At the r2SCAN shifted to the HSE06 gap level, Rb2PtC2 (space group P-3m1) shows a refractive index extrapolated to infinite wavelength of 2.49, a clamped-ion dielectric permittivity ε(∞) of 6.20, a zero-frequency electronic birefringence Δn(0) of 1.407, a refractive-index anisotropy at 589 nm of 2.986, a direct absorption onset at α = 1 μm⁻¹ of 1.79 eV and a calculated E_onset − E_g of 0.00 eV.
At the modified Tersoff (force field) level, hexagonal diamond Si (space group P63/mmc) (-0.5% uniaxial strain along [0001]) shows a softest optical mode frequency at q = 0 (negative if unstable) of 182.2 cm⁻¹.
According to r2SCAN meta-GGA, Sc3CuAl (space group Cmcm) has a paramagnetic Curie–Weiss temperature of 427 K.
At the r2SCAN meta-GGA level, Cd3ZnS4 (space group I-42m) shows a fraction of the positive contribution to thermal expansion canceled by modes with negative Grüneisen parameters at 300 K (r2SCAN) of 30 %, a mean linear thermal expansion coefficient at 300 K within the full quasi-harmonic approximation (r2SCAN) of 5.5 ×10⁻⁶ K⁻¹ and an absolute deviation of the average CLTE at 300 K from 17 × 10⁻⁶/K, calculated with r²SCAN of 11.62 ×10⁻⁶ K⁻¹.
At the r2SCAN meta-GGA level, CaBiGaB2O7 (space group Cmm2) (T/K = 600) shows a frequency at 50% cumulative lattice thermal conductivity of 66 cm⁻¹ and a frequency at 90% cumulative lattice thermal conductivity of 412 cm⁻¹.
At the r2SCAN+rVV10 level, NiSc7I12 (space group R-3) shows a formation energy of -1.27 eV atom⁻¹.
At the r2SCAN meta-GGA level, ScRhIn2 (space group Cmcm) shows a Re(ε) at 633 nm of 3.7 and an imaginary part of the dielectric function at 633 nm of 24.
At the anisotropic Eliashberg theory in r2SCAN level, Nb5B6 (space group Cmmm) shows an anisotropic Migdal–Eliashberg critical temperature T_c (r²SCAN, SOC-corrected where applicable) of 0.1 K.
According to phonons at Γ and the response to a field (r2SCAN), Sc2Se3 (space group Fddd) (temperature: 900, bands: hse06, carriers: electrons, doping: 19) has a total (electronic + ionic) dielectric constant passed to AMSET of 21.3 and a polar phonon effective energy ħω_eff of 35 meV.
At the r2SCAN+rVV10 shifted to the HSE06 gap level, C19H17NS2 (space group P-1) shows a direct absorption onset at α = 1 μm⁻¹ of 4.06 eV, a calculated E_onset − E_g of 0.03 eV, a direct absorption onset at α = 10 μm⁻¹ of 4.39 eV, an α_direct at λ = 589 nm of 0.00 per μm and an ideal solar cell efficiency η (thickness L = 0.5 μm, direct absorption) of 0.0 %.
According to r2SCAN meta-GGA, LiTiCoGe (space group F-43m) has a formation energy of -0.51 eV atom⁻¹.
At the r2SCAN meta-GGA level, RbCrGeS3 (space group P21/m) shows an electron m* at 12° relative to [101] of 0.70 m0, an electron effective mass along b of 1.2 m0 and an electron m* at 2° relative to [10−1] of 2.8 m0.
At the r2SCAN meta-GGA level, W6AlGe (space group Pm-3) shows a formation energy of 0.03 eV atom⁻¹.
According to HSE06 hybrid DFT, Zn2CrS4 (space group Ama2) has a highest spin moment of any atom of 2.555 μB.
At the r2SCAN meta-GGA level, Lu2TiO5 (space group Pnma) shows a static dielectric constant ε_0 of 28.6.
At the r2SCAN+rVV10 level, PdSnTe3 (space group P21/m) shows an electric field gradient (EFG) V_zz at palladium nuclei of 1.88 ×10²¹ V/m², a η_Q(Pd) of 0.33, a size of the Pd NMR quadrupolar coupling C_Q of 30.1 MHz, a position of the highest-frequency peak in the palladium NQR spectrum of 8.84 MHz, an electric field gradient (EFG) V_zz at tin nuclei of 3.56 ×10²¹ V/m² and a η_Q(Sn) of 0.60.